Calculated properties

Q: What does r2SCAN give for CsAu₂Sn (#63)?
A: The unit cell volume is 572.3 Å³ and the number of formula units Z is 4.

Q: What does PET-MAD-S 1.6 (machine-learned potential) give for Na₅HCl₄ (#139)?
A: The unit cell volume is 420.0 Å³ and the number of formula units Z is 2.

Q: What does r2SCAN give for LaNiZnGa2 (I-4m2)?
A: The unit cell volume is 185.1 Å³ and the number of atoms in the cell is 10.

Task: estimate the PBE result for TaNbP₂ (#25).
Answer: unit cell volume 63.96 Å³ and number of formula units Z 1